First-principles data

DFT (r2SCAN) run on W₂EuNaO₈ (I4̄) finished: volume = 13.0 Å³ per atom
PET-OMat-S+D3(BJ) (machine-learned potential) run on Al₂Tl₂P₂SbAs (Pm), periodic 2/2 multilayer finished: volume = 26.5 Å³ per atom